Computed values

1. Ag2 Fr2 Se4 Ti1 in C222: r²SCAN+rVV10 unit-cell volume (Z = 2) 556.9 Å³, volume per atom 30.94 Å³
2. Ag7 Al5 La1 in Imm2: r2SCAN meta-GGA unit-cell volume (Z = 2) 467.0 Å³, volume per atom 17.96 Å³